DFT results

Within HSE06+D3, ordered CdSe0.75S0.25 [Pmn21] is found to have an E_form of -0.70 eV/atom.
Within RPA@r2SCAN, CoSeCl [C2/m] is found to have an E_form of -0.56 eV/atom.